DFT results

* B2 ruthenium aluminide: Meep, on r2SCAN image contrast of the mask's dense lines 99.9 %, two-pitch best-focus delta of the mask 15.8 nm
* RuCr2 (space group Fd-3m, No. 227): Meep, on r2SCAN image contrast of the mask's dense lines 91.4 %, two-pitch best-focus delta of the mask 15.2 nm